GGA-PBEsol predicts that normal spinel Al₂MgO₄ (under uniaxial strain of -2% in the [001] direction) has a lowest zone-center optical phonon frequency (negative if imaginary) of 248.0 cm⁻¹, an average κL at 300 K of 34.75 W/m·K, a phonon thermal conductivity κph in the plane normal to c at 300 K of 34.13 W/m·K, a κL along the c axis at 300 K of 36.00 W/m·K and an isotropic average of the lattice thermal conductivity tensor at 300 K in the absence of isotopic disorder of 35.15 W/m·K. Experiment gives unstrained Al2MgO4 (Fd-3m) a thermal conductivity of 15 W/(m K) (ceramic). Experiment gives unstrained Al2MgO4 (spinel, Fd-3m) a thermal conductivity of 14.6 W/(m K) (298 K).
GGA-PBEsol gives hexagonal LiO (P6₃/mmc, #194) (ε_biax = -3% in the (112̄0) plane) a lowest zone-center optical phonon frequency (negative if imaginary) of 143.5 cm⁻¹.